Sr4NiZn3 (Pmm2) was studied in DFT-r2SCAN, where its ΔE$_{hull}$ equals 32 meV atom⁻¹, its cohesive energy per atom equals 2.17 eV atom⁻¹, its DOS at E$_{F}$ equals 0.66 per eV per atom, its bare Sommerfeld coefficient equals 12.40 mJ/(mol K²) and its D$_{calc}$ equals 4.20 g/cc.

Within r2SCAN+rVV10, vacancy-ordered double perovskite rubidium hexabromotitanate(IV) (Rb2TiBr6) is found to have a constant-volume heat capacity at 50 K of 127.8 J/(mol K), a constant-volume heat capacity at 100 K of 181.8 J/(mol K), a constant-volume heat capacity at 200 K of 210.6 J/(mol K), a constant-volume heat capacity at 298 K of 217.8 J/(mol K), a constant-volume heat capacity at 600 K of 223.2 J/(mol K) and a constant-volume heat capacity at 1000 K of 224.1 J/(mol K).

Within DFT-r2SCAN, the La-Sn compound La$_{2}$Sn$_{3}$ (P-1) is found to have a ΔE$_{hull}$ of 0.0 meV atom⁻¹, a cohesive energy per atom of 4.37 eV atom⁻¹, a DOS at E$_{F}$ of 0.43 per eV per atom, a bare Sommerfeld coefficient of 5.10 mJ/(mol K²), a D$_{calc}$ of 6.96 g/cc and a formation energy per atom including spin-orbit coupling of -0.840 eV atom⁻¹.

AlB2-type chromium diboride (CrB2) (P6/mmm) (+1.5% biaxial strain in the (11-20) plane) was studied in PBEsol+DMFT, where its linear specific heat coefficient γ equals 20.328 mJ/(mol K²). As measured, unstrained CrB2 (P6/mmm) has a Sommerfeld coefficient of 13.59 mJ/(mol K²).

The (10-10) surface of TaMoFe4 (P-3m1) (4.0 Å film) was studied in PBEsol+DMFT, where its linear specific heat coefficient γ equals 74.94 mJ/(mol K²).

ytterbium ruthenium boride (YbRu$_{3}$B$_{2}$) (P6/mmm) was studied in DFT-r2SCAN, where its ΔE$_{hull}$ equals 0.0 meV atom⁻¹, its cohesive energy per atom equals 5.97 eV atom⁻¹, its DOS at E$_{F}$ equals 0.98 per eV per atom, its bare Sommerfeld coefficient equals 13.86 mJ/(mol K²), its D$_{calc}$ equals 10.64 g/cc and its formation energy per atom including spin-orbit coupling equals -0.434 eV atom⁻¹.

the Ca-Ag-Ga compound CaAgGa (Imm2) was studied in DFT-r2SCAN, where its ΔE$_{hull}$ equals 0.0 meV atom⁻¹, its cohesive energy per atom equals 3.06 eV atom⁻¹, its DOS at E$_{F}$ equals 0.41 per eV per atom, its bare Sommerfeld coefficient equals 2.88 mJ/(mol K²) and its D$_{calc}$ equals 5.52 g/cc.

Within DFT-r2SCAN, Ca4TlPbN2 (Amm2) is found to have a ΔE$_{hull}$ of 0.0 meV atom⁻¹, a cohesive energy per atom of 3.69 eV atom⁻¹, a DOS at E$_{F}$ of 0.20 per eV per atom, a bare Sommerfeld coefficient of 3.84 mJ/(mol K²), a D$_{calc}$ of 5.62 g/cc and a formation energy per atom including spin-orbit coupling of -0.861 eV atom⁻¹.